Compound; Space group; Case; Method; Result
V2SiC; P63/mmc; -; r2SCAN meta-GGA; "lightness (L*) 75; CIELAB a* 0.00; CIELAB yellow-blue coordinate b* 5; C* value in CIELAB color space 5"
SiN2(001) slab; Pa-3; 8.9 Å film; DFT (PBEsol); "absorbed-to-incident intensity ratio I_abs/I0 at 589 nm (free-standing film) 0.000 %; absorbed-to-incident intensity ratio I_abs/I0 at 193 nm (free-standing film) 14.31 %"
Sc2OSe2; C2/m; at 600 K; r2SCAN meta-GGA; "κL along a 3.0 W m-1 K-1; lattice thermal conductivity κl in the b direction 5.2 W m-1 K-1; κL along c 2.1 W m-1 K-1"
α-cuprous tetrachloroaluminate; -; O_Cl; r²SCAN with HSE06 band edges; "E_ZPL (electron capture, initial charge 0) 2.67 eV; E_rel (e⁻ capture at q = 0) 0.58 eV; avg. phonon energy (e⁻ capture at q = 0) 46 meV; classical barrier for nonradiative electron capture in the 0 charge state 1.87 eV; emission peak energy for radiative electron capture in charge state 0 2.09 eV; emission linewidth at 300 K for electron capture by the 0 charge state 0.46 eV"